DFT results

We ran r2SCAN+rVV10 on NaRhSe2 [R-3m] and found that its unit-cell volume (hexagonal axes) is 240.4 Å³, its number of atoms in the cell is 12 and its volume per atom is 20.03 Å³.

When tetragonal Zn4In3HgAl4 [I4mm, tetragonal] is calculated with PET-OMAD-S (machine-learned potential), the conventional cell volume (24 atoms) is 451.3 Å³ and the volume per atom is 18.81 Å³.

We ran r2SCAN on gamma-ZrH [P4_2/mmc, tetragonal] and found that its volume of the conventional unit cell (4 atoms) is 52.47 Å³.

When hexagonal Rh6Sn5B2 [P-62m, hexagonal] is calculated with r2SCAN, the cell volume V (13 atoms) is 210.7 Å³.

When triclinic Gd8Lu7ScO24 [P-1, triclinic] is calculated with r2SCAN, the unit cell volume (Z = 1) is 543.6 Å³.

We ran r2SCAN+rVV10 on rhombohedral Sr4N2AtBr [R-3m, rhombohedral] and found that its unit cell volume (hexagonal axes) is 621.4 Å³, its number of atoms in the cell is 24 and its volume per atom is 25.89 Å³.

When orthorhombic Cs2PbCdBr6 [Pmm2, orthorhombic] is calculated with LDA, the volume of the conventional unit cell (Z = 1) is 348.8 Å³.

When U2AsN2 [I4/mmm] is calculated with r2SCAN, the unit-cell volume (10 atoms) is 173.1 Å³.